* BiSbTe2O7 (C2/c): DFT-r2SCAN unit cell volume (44 atoms) 725.0 Å³